Computed values

With r²SCAN, we obtain for MoWCr2Ni2 in Pmma (2 + 2 superlattice) a Mo–neighbour distance averaged over the 16 closest atoms of 2.801 angstrom.